Simulation summary

With r2SCAN+rVV10, we obtain for Mo3Rh4Co [Cmm2] a formation energy from the elements of 0.00 eV/atom.

Calculations on the Si 2p photoelectron line of BaCa2MgSi2O8 [P-3, #147] (reference: silicon, in space group 227) with r2SCAN meta-GGA yield a core-level binding energy referenced to the VBM of 98.92 eV, a chemical shift of the core level of 0.13 eV, a core-level shift in the initial-state approximation of -2.06 eV and a final-state contribution to the CLS of 2.19 eV.

Calculations on KLiZn2O3 (potassium lithium zinc oxide) [P42/mnm, #136] with r2SCAN meta-GGA yield a magnitude of C_Q(Li) of 0.142 MHz, a highest pure quadrupole resonance frequency of lithium of 0.075 MHz, a V_zz at the Zn nucleus of 4.29 ×10²¹ V/m², a zinc electric field gradient (EFG) asymmetry parameter of 0.72, a magnitude of C_Q(Zn) of 12.7 MHz and a highest pure quadrupole resonance frequency of zinc of 3.51 MHz.

Calculations on B2 HfRu [Pm-3m] with r2SCAN+SOC (remark: The undoped crystal's own electrons and holes change the coefficient by 10 μV/K or more up to 10²¹ per cm³ at 300 K, up to 10²¹ at 600 K and up to 10²¹ at 900 K, and the second set's often at heavier doping and lower temperature too. Those values hang on the overlap, and on giving electrons and holes the same relaxation time) yield a Seebeck coefficient α at 300 K without doping of 5 uV/K, a Seebeck coefficient α at 600 K without doping of 9 uV/K and a Seebeck coefficient α at 900 K without doping of 10 uV/K.

Calculations on Li3MgNi3RuO8 [P2, #3] with r2SCAN+U yield a magnetic moment per atom of 0.00 μB/atom.

Calculations on ordered MnFeNiGa0.5Al0.5 [P-4m2, #115] with r2SCAN meta-GGA yield a L* value of 77, an a* value of 1, a CIELAB b* of 0.00 and a CIELAB chroma of 1.

Calculations on intermetallic LiZrPd [P4/nmm, #129] with r2SCAN meta-GGA yield a mean Li Bader volume of 3.8 Å^3, a mean Zr Bader volume of 17.3 Å^3 and a mean Pd Bader volume of 31.0 Å^3.

With r2SCAN+rVV10 with HSE06 band edges, we obtain for a missing Br atom (v_Br) in K8At5Br3 [R-3m, #166] (remark: further charges may be stable) a number of unpaired electrons per defect of charge +1 of 0.00 and a number of unpaired electrons per defect of charge 0 of 1.

With r2SCAN meta-GGA, we obtain for W5Ta [P4/mmm] (-2% biaxial strain in the (001) plane) an electronic DOS in a window of about ±0.2 eV centered on the Fermi energy of 0.362 states/eV per atom, an energy relative to the unstrained structure of 22.77 meV per atom and a mean in-plane stress (negative in compression) of -11.63 GPa.

Calculations on Sr2Ca2Sb2Te [I4/mmm, #139] with MS1 yield a volume of 39.7 Å³/atom.

Calculations on intermetallic CoNi3Cu3 [Cm, #8] with r2SCAN meta-GGA yield an electronic DOS in a window of about ±0.4 eV centered on the Fermi energy of 0.808 states/eV per atom, a spin polarization near the Fermi level of -62.37 % and a highest spin magnetic moment among all atomic sites of 1.911 μB.

With r2SCAN+rVV10, we obtain for Ba6Bi3P (barium bismuth phosphide) [P21/c, #14] a m_e* (6° from [10−1]) of 0.19 m_0, an effective electron mass in the b direction of 0.21 m_0 and an effective mass of electrons at an angle of 25° to the normal of the (100) plane of 0.23 m_0.

Calculations on hole carriers in BaScSe2F [P4/mmm, #123] with HSE06+SOC yield a peak τ-scaled power factor σS²/τ at 300 K under the constraint abs(S) ≥ 100 μV K⁻¹ of 3.7 ×10¹⁰ W/(m K² s) and a peak τ-scaled power factor σS²/τ at 600 K under the constraint abs(S) ≥ 100 μV K⁻¹ of 17 ×10¹⁰ W/(m K² s).

Calculations on KAgUSe3 [Cmcm] with r2SCAN+rVV10 yield a d_NN(Ag–Se) of 2.58 angstrom, a d_NN(U–Se) of 2.87 angstrom and a d_NN(K–Se) of 3.29 angstrom.

Calculations on a neutral As-on-Nb antisite (site 3 of 5) in TaNb5As2P4 [P1] (48-atom cell, from the pure elements) with optB88-vdW (remark: doubtful: it includes the strain energy of another functional's geometry) yield a defect formation enthalpy ΔH_f of 3.99 eV.

With CHGNet 0.3.0 (machine-learned potential), we obtain for intermetallic Ti5CrMn6 [Immm, #71] (at p = 2.5 GPa) a volume of 12.7 Å³/atom.